Computed values

* K2PdBr2F2 [Cm]: HSE06 calculated E_g 2.72 eV
* rhombohedral GeSb2Se4 [R-3m], ε_biax = -0.75% in the (0001) plane: r2SCAN calculated E_g 0.00 eV